Formula & Theory & Valence band discontinuity ΔE_v (positive if higher in HfO2) [eV] & Conduction band discontinuity ΔE_c (positive if higher in HfO2) [eV] \\
\hline
ferroelectric orthorhombic HfO2 (100)/ZnGa2S4 (100) heterointerface & r2SCAN+rVV10 with HSE06 band edges & -1.83 & 0.641 \\